Sr4Pt9Al13 (No. 187) was studied in DFT-r2SCAN, where its energy above hull equals 0.0 meV/atom, its cohesive energy equals 5.06 eV/atom, its states at Fermi level equals 0.41 per eV per atom, its unenhanced Sommerfeld coefficient equals 25.0 mJ/(mol K²), its density equals 8.39 g/cm³ and its formation energy with spin-orbit coupling equals -1.011 eV/atom.

Within DFT-r2SCAN, Ba6Sr7Ca16 (No. 225) is found to have an energy above hull of 65 meV/atom, a cohesive energy of 1.95 eV/atom, a states at Fermi level of 0.95 per eV per atom, an unenhanced Sommerfeld coefficient of 65.0 mJ/(mol K²) and a density of 2.20 g/cm³.

NaV2Cl8 (C2/m) was studied in r²SCAN+U+rVV10, where its energy above hull equals 99 meV/atom, its states at Fermi level equals 0.42 per eV per atom, its unenhanced Sommerfeld coefficient equals 10.8 mJ/(mol K²) and its density equals 2.20 g/cm³.

Within DFT-r2SCAN, Ba2Cu3RhF12 (No. 166) is found to have an energy above hull of 109 meV/atom, a cohesive energy of 4.27 eV/atom, a states at Fermi level of 0.49 per eV per atom, an unenhanced Sommerfeld coefficient of 20.7 mJ/(mol K²) and a density of 5.06 g/cm³.

Nb4GeC2As (No. 187) was studied in DFT-r2SCAN, where its energy above hull equals 3 meV/atom, its cohesive energy equals 6.64 eV/atom, its states at Fermi level equals 0.34 per eV per atom, its unenhanced Sommerfeld coefficient equals 6.40 mJ/(mol K²) and its density equals 7.85 g/cm³.

CsAu3Si (No. 12) was studied in DFT-r2SCAN, where its energy above hull equals 2 meV/atom, its cohesive energy equals 3.44 eV/atom, its states at Fermi level equals 0.22 per eV per atom, its unenhanced Sommerfeld coefficient equals 2.65 mJ/(mol K²), its density equals 9.34 g/cm³ and its formation energy with spin-orbit coupling equals -0.329 eV/atom.

Within DFT-r2SCAN, Y6NiIn2 (No. 189) is found to have an energy above hull of 16 meV/atom, a cohesive energy of 4.22 eV/atom, a states at Fermi level of 0.72 per eV per atom, an unenhanced Sommerfeld coefficient of 15.30 mJ/(mol K²) and a density of 5.46 g/cm³.

CuV2Se4 (No. 227) was studied in DFT-r2SCAN, where its energy above hull equals 52 meV/atom, its cohesive energy equals 4.11 eV/atom, its states at Fermi level equals 0.61 per eV per atom, its unenhanced Sommerfeld coefficient equals 10.01 mJ/(mol K²) and its density equals 5.67 g/cm³.

Within DFT-r2SCAN, ScMn5Ga7 (No. 44) is found to have an energy above hull of 78 meV/atom, a cohesive energy of 3.33 eV/atom, a states at Fermi level of 0.52 per eV per atom, an unenhanced Sommerfeld coefficient of 16.0 mJ/(mol K²) and a density of 6.73 g/cm³.

Within r²SCAN+rVV10, Sb3As2 (No. 166) is found to have an energy above hull of 78 meV/atom, a cohesive energy of 2.83 eV/atom, a states at Fermi level of 0.45 per eV per atom, an unenhanced Sommerfeld coefficient of 5.25 mJ/(mol K²), a density of 6.84 g/cm³ and a formation energy with spin-orbit coupling of 0.072 eV/atom.

Within DFT-r2SCAN, Ca4IrGa (No. 15) is found to have an energy above hull of 26 meV/atom, a cohesive energy of 3.43 eV/atom, a states at Fermi level of 0.37 per eV per atom, an unenhanced Sommerfeld coefficient of 5.22 mJ/(mol K²), a density of 4.13 g/cm³ and a formation energy with spin-orbit coupling of -0.372 eV/atom.

Sc2ZrTiO (No. 123) was studied in DFT-r2SCAN, where its energy above hull equals 73 meV/atom, its cohesive energy equals 5.47 eV/atom, its states at Fermi level equals 0.78 per eV per atom, its unenhanced Sommerfeld coefficient equals 9.20 mJ/(mol K²) and its density equals 4.61 g/cm³.